Mn in C2/m was studied in r²SCAN, where its stiffness matrix element C46 equals 11.9 GPa.
LiEu₂ in I4/mmm was studied in r²SCAN, where its average volume per atom equals 35.9 A^3/atom.
Within r2SCAN+rVV10 with HSE06 band edges, YScO₃(001) covered by Nb(110) (remark: this method failed a lab check: a barrier's change between two metals on one substrate) is found to have an n-type SBH of 1.79 eV and a p-type SBH of 4.51 eV.
Within r²SCAN, CuAg₂Zn₃ in P4/mmm is found to have a net magnetic moment μ of 0.00 Bohr magnetons per atom.
Within r2SCAN+U, EuZn₁₃ in Fm3̄c is found to have a mean combined spin moment of each Eu atom and the polarization it induces of 7.16 μB.
Within r²SCAN, La₄Pt₂Ga₅ in P2/m is found to have a DOS(EF) of 0.67 per eV per atom.
Sr2ScRhO6 in Fm-3m was studied in r²SCAN, where its stiffness matrix element C11 equals 320 GPa, its stiffness matrix element C12 equals 87.8 GPa and its stiffness matrix element C44 equals 76.3 GPa.
the Ta₄S₉(0001) surface in R3m was studied in r2SCAN+rVV10, where its surface energy per unit area equals 0.10 J/m^2.